Calculated properties

compound, space group, method, result
monoclinic HLiO3PTl, C2, HSE06+D3, cell volume (Z = 4) 376.0 Å³
cubic AgF6TlV, F-43m, DFT-r2SCAN, cell volume (Z = 4) 616.2 Å³
Tm3Pt4Al4, Immm, DFT-PBE, cell volume (Z = 2) 414.3 Å³; volume per atom 18.83 Å³
Mn2IrIn, F-43m, DFT-PBEsol, cell volume (Z = 4) 236.5 Å³; volume per atom 14.78 Å³
triclinic Co5P2Si, P1, r2SCAN+rVV10, cell volume 879.2 Å³; number of formula units Z 10
orthorhombic KNaO, Cmce, MACE-MPA-0 (machine-learned potential), cell volume (Z = 8) 507.6 Å³; volume per atom 21.15 Å³
hexagonal hafnium diboride, -, DFT-PBEsol, cell volume 29.19 Å³; number of formula units Z 1; volume per atom 9.729 Å³
monoclinic ordered Sc0.6In0.4N, C2/m, PET-OMAD-S (machine-learned potential), cell volume 234.3 Å³; number of atoms in the cell 20; volume per atom 11.71 Å³
orthorhombic Al5CoPtTa, Pmm2, AM05, cell volume (8 atoms) 114.4 Å³; volume per atom 14.30 Å³
orthorhombic Ga4PdY, Cmcm, DFT-r2SCAN, cell volume 432.2 Å³; number of formula units Z 4; volume per atom 18.01 Å³
YZrRu2, P4/mmm, DFT-r2SCAN, cell volume (Z = 1) 73.60 Å³
ScCoTiSi2, C2/m, MACE-MPA-0 (machine-learned potential), cell volume 296.0 Å³; number of atoms in the cell 20
orthorhombic MgO6Pt3, Cmmm, DFT-r2SCAN, cell volume (Z = 2) 224.0 Å³
NaGe6, Cmcm, PET-OMat-S (machine-learned potential), cell volume 658.0 Å³; number of formula units Z 4; volume per atom 23.50 Å³
SnGeTe2, Cm, PET-OMat-S (machine-learned potential), cell volume 246.7 Å³; number of formula units Z 2; volume per atom 30.84 Å³
Sr2TiGeO6, Fm-3m, DFT-r2SCAN, cell volume (Z = 4) 457.2 Å³
cubic C3GeTa4, P-43m, vdW-DF, cell volume 134.8 Å³; number of formula units Z 1
rhombohedral In2Sb2Te3, R-3m, rev-vdW-DF2, cell volume (hexagonal axes) 651.4 Å³; number of atoms in the cell 21
tetragonal BiS4SbSn, I-4m2, PET-OMAD-S (machine-learned potential), cell volume (Z = 2) 342.3 Å³
cubic Co2LiSi, Fm-3m, PET-OMat-S (machine-learned potential), cell volume (16 atoms) 163.5 Å³
trigonal lutetium fluoride, P-3m1, DFT-PBE, cell volume 55.22 Å³; number of atoms in the cell 4
beta-NaFeO2-type zinc germanium nitride, -, DFT-PBEsol, cell volume (16 atoms) 181.0 Å³
Li5AgCu4, Cmmm, DFT-HSE06, cell volume (20 atoms) 286.2 Å³; volume per atom 14.31 Å³
orthorhombic GeHf3O8, Pmmm, DFT-PBEsol, cell volume (12 atoms) 141.7 Å³